Computed values

According to HSE06+BSE, C2 Mg1 (P42/mnm) (ε_biax = -0.5% in the (001) plane) has a binding energy E_bind of the lowest momentum-direct exciton of 0.474 eV and a refractive index n at 589 nm with electron-hole interaction of 2.109.

According to HSE06+BSE, C1 Mg1 N2 (R-3m) (ε_biax = +1.5% in the (0001) plane) has a binding energy E_bind of the lowest momentum-direct exciton of 1.270 eV and a refractive index n at 589 nm with electron-hole interaction of 1.923.

According to HSE06+BSE, Mg1 O5 V2 (Cmcm) has a binding energy E_bind of the lowest momentum-direct exciton of 2.608 eV and a photon energy of the first optically allowed exciton resonance of 2.862 eV.

According to HSE06+BSE, Al1 Ca1 F5 (Immm) has a binding energy E_bind of the lowest momentum-direct exciton of 1.857 eV, a photon energy of the first optically allowed exciton resonance of 7.890 eV and a refractive index n at 589 nm with electron-hole interaction of 1.406.

According to HSE06+BSE, F4 H1 K5 (R-3m) has a binding energy E_bind of the lowest momentum-direct exciton of 1.851 eV, a photon energy of the first optically allowed exciton resonance of 3.906 eV and a refractive index n at 589 nm with electron-hole interaction of 1.561.